When TiFeRhGe (space group F-43m, #216) is calculated with r²SCAN with spin–orbit coupling, the magnetic anisotropy constant is -0.41 MJ/m³ and the magnetic anisotropy energy is -0.14 meV per magnetic atom.
We ran r²SCAN with spin–orbit coupling on BaCuCrTe3 (space group Cmcm, #63) and found that its magnetic anisotropy constant is 0.21 MJ/m³, its magnetic anisotropy energy is 0.21 meV per magnetic atom, its magnetic anisotropy field is 2.4 T, its magnetic hardness parameter is 2.36, its bound on the energy product is 9 kJ/m³ and its spin magnetisation is 0.22 T.
When CaFePdAs2 (space group I-4m2, #119) is calculated with r²SCAN with spin–orbit coupling, the magnetic anisotropy constant is -0.62 MJ/m³ and the magnetic anisotropy energy is -0.36 meV per magnetic atom.
When CuMnGaO4 (space group P4122, #91) is calculated with r²SCAN with spin–orbit coupling, the magnetic anisotropy constant is 0.0046 MJ/m³, the magnetic anisotropy energy is 0.0021 meV per magnetic atom and the spin magnetisation is 0.48 T.
We ran r²SCAN with spin–orbit coupling on Rb2MnCl4 (space group I4/mmm) and found that its magnetic anisotropy constant is 0.018 MJ/m³ and its magnetic anisotropy energy is 0.022 meV per magnetic atom.
We ran r²SCAN with spin–orbit coupling on WMoMn2P4 (space group P-6m2) and found that its magnetic anisotropy constant is 2.48 MJ/m³ and its magnetic anisotropy energy is 0.86 meV per magnetic atom.
When Fe4Pd15Zn (space group P4/mmm) is calculated with r²SCAN with spin–orbit coupling, the magnetic anisotropy constant is -0.13 MJ/m³, the magnetic anisotropy energy is -0.058 meV per magnetic atom and the spin magnetisation is 0.73 T.
We ran r²SCAN with spin–orbit coupling on TaVPd4 (space group Pmmm, #47) and found that its magnetic anisotropy constant is 0.29 MJ/m³ and its magnetic anisotropy energy is 0.16 meV per magnetic atom.
We ran r²SCAN with spin–orbit coupling on Y2MnSnO6 (space group R3, #146) and found that its magnetic anisotropy constant is 0.016 MJ/m³ and its magnetic anisotropy energy is 0.013 meV per magnetic atom.
When VCoRh (space group Cm, #8) is calculated with r²SCAN with spin–orbit coupling, the magnetic anisotropy constant is 0.024 MJ/m³, the magnetic anisotropy energy is 0.0028 meV per magnetic atom and the spin magnetisation is 0.19 T.
When Ti3NbMn2 (space group P4/mmm) is calculated with r²SCAN with spin–orbit coupling, the magnetic anisotropy constant is -0.11 MJ/m³, the magnetic anisotropy energy is -0.030 meV per magnetic atom and the spin magnetisation is 0.11 T.
When V4W3Fe (space group P4/mmm, #123) is calculated with r²SCAN with spin–orbit coupling, the magnetic anisotropy constant is -1.79 MJ/m³ and the magnetic anisotropy energy is -0.42 meV per magnetic atom.
We ran r²SCAN with spin–orbit coupling on CoNi (space group C2, #5) and found that its magnetic anisotropy constant is 0.30 MJ/m³, its magnetic hardness parameter is 0.44, its bound on the energy product is 378 kJ/m³ and its spin magnetisation is 1.42 T. In the lab, Co0.5Ni0.5 (alloy, Fm-3m) shows a magnetic anisotropy constant of -0.0108 MJ/m³ (293 K, K1; composition in %) and a saturation moment per atom of 1.14 μB.
When MoFeIr6 (space group P4/mmm, #123) is calculated with r²SCAN with spin–orbit coupling, the magnetic anisotropy constant is 2.40 MJ/m³ and the magnetic anisotropy energy is 1.7 meV per magnetic atom.
When WFe2Pt (space group I-4m2, #119) is calculated with r²SCAN with spin–orbit coupling, the magnetic anisotropy constant is 4.70 MJ/m³, the magnetic anisotropy energy is 0.79 meV per magnetic atom, the magnetic anisotropy field is 14 T, the magnetic hardness parameter is 2.93, the bound on the energy product is 137 kJ/m³ and the spin magnetisation is 0.83 T.
When Rb3Mn2F7 (space group I4/mmm) is calculated with r²SCAN with spin–orbit coupling, the magnetic anisotropy constant is 0.033 MJ/m³.
When CoPt2Zn (space group P4/mmm, #123) is calculated with r²SCAN with spin–orbit coupling, the magnetic anisotropy constant is -0.44 MJ/m³, the magnetic anisotropy energy is -0.15 meV per magnetic atom and the spin magnetisation is 0.53 T.
When rhombohedral Y2Fe17N3 (space group R-3m) is calculated with r²SCAN with spin–orbit coupling, the magnetic anisotropy constant is -0.49 MJ/m³, the magnetic anisotropy energy is -0.049 meV per magnetic atom and the spin magnetisation is 1.88 T. Measurements on Y2Fe17N3 (Th2Ni17 type, P63/mmc) find a magnetic anisotropy constant of -1.1 MJ/m³. Measurements on Y2Fe17N3 (phase not stated) find a saturation magnetisation of 1.46 T (298 K, spontaneous magnetic polarisation Js).
When MnPt2Zn6 (space group C2/m, #12) is calculated with r²SCAN with spin–orbit coupling, the magnetic anisotropy constant is 0.37 MJ/m³, the magnetic anisotropy energy is 0.30 meV per magnetic atom, the magnetic anisotropy field is 2.4 T, the magnetic hardness parameter is 1.72, the bound on the energy product is 31 kJ/m³ and the spin magnetisation is 0.40 T.
We ran r²SCAN with spin–orbit coupling on BaCrF4 (space group C2/m, #12) and found that its magnetic anisotropy constant is 0.56 MJ/m³, its magnetic anisotropy energy is 0.37 meV per magnetic atom, its magnetic anisotropy field is 3.2 T, its magnetic hardness parameter is 1.90, its bound on the energy product is 39 kJ/m³ and its spin magnetisation is 0.44 T.
We ran r²SCAN with spin–orbit coupling on Na2MgMn2O6 (space group C2/m, #12) and found that its magnetic anisotropy constant is 0.11 MJ/m³, its magnetic anisotropy energy is 0.041 meV per magnetic atom and its spin magnetisation is 0.59 T.
When Sc2Mn3Ir (space group P63/mmc, #194) is calculated with r²SCAN with spin–orbit coupling, the magnetic anisotropy constant is 6.26 MJ/m³, the magnetic anisotropy energy is 1.3 meV per magnetic atom, the magnetic anisotropy field is 54 T, the magnetic hardness parameter is 9.66, the bound on the energy product is 17 kJ/m³ and the spin magnetisation is 0.29 T.
When MnRhAs2 (space group P-3m1, #164) is calculated with r²SCAN with spin–orbit coupling, the magnetic anisotropy constant is -0.95 MJ/m³, the magnetic anisotropy energy is -0.40 meV per magnetic atom and the spin magnetisation is 0.72 T.
We ran r²SCAN with spin–orbit coupling on Mn3NiRh4 (space group Pmmm, #47) and found that its magnetic anisotropy constant is 0.98 MJ/m³, its magnetic anisotropy energy is 0.16 meV per magnetic atom, its magnetic anisotropy field is 5.2 T, its magnetic hardness parameter is 2.34, its bound on the energy product is 45 kJ/m³ and its spin magnetisation is 0.48 T.
We ran r²SCAN with spin–orbit coupling on Nb2VCo3 (space group P63/mmc) and found that its magnetic anisotropy constant is 0.75 MJ/m³ and its spin magnetisation is 0.17 T.
When CsZnCrCl6 (space group P312, #149) is calculated with r²SCAN with spin–orbit coupling, the magnetic anisotropy constant is 0.0054 MJ/m³ and the magnetic anisotropy energy is 0.0088 meV per magnetic atom.
We ran r²SCAN with spin–orbit coupling on Hf3Mn2Cu (space group P4/mmm) and found that its magnetic anisotropy constant is 17.5 MJ/m³, its magnetic anisotropy energy is 5.8 meV per magnetic atom, its magnetic anisotropy field is 89 T, its magnetic hardness parameter is 9.45, its bound on the energy product is 49 kJ/m³ and its spin magnetisation is 0.50 T.
We ran r²SCAN with spin–orbit coupling on V4Ru5Ge (space group P4/mmm, #123) and found that its magnetic anisotropy constant is 0.11 MJ/m³, its magnetic anisotropy energy is 0.023 meV per magnetic atom, its magnetic anisotropy field is 0.96 T, its magnetic hardness parameter is 1.30, its bound on the energy product is 16 kJ/m³ and its spin magnetisation is 0.28 T.
We ran r²SCAN with spin–orbit coupling on MgCrRh2 (space group Fm-3m, #225) and found that its magnetic anisotropy constant is -0.23 MJ/m³ and its magnetic anisotropy energy is -0.080 meV per magnetic atom.
We ran r²SCAN with spin–orbit coupling on Mn2FeRu (space group P4mm, #99) and found that its magnetic anisotropy constant is -2.35 MJ/m³, its magnetic anisotropy energy is -0.26 meV per magnetic atom and its spin magnetisation is 0.71 T.
When HgMnTeO6 (space group P312, #149) is calculated with r²SCAN with spin–orbit coupling, the magnetic anisotropy constant is 0.034 MJ/m³, the magnetic anisotropy energy is 0.023 meV per magnetic atom and the spin magnetisation is 0.31 T.
We ran r²SCAN with spin–orbit coupling on Sc2NiPt9 (space group P4/mmm) and found that its magnetic anisotropy constant is 0.20 MJ/m³ and its magnetic anisotropy energy is 0.23 meV per magnetic atom.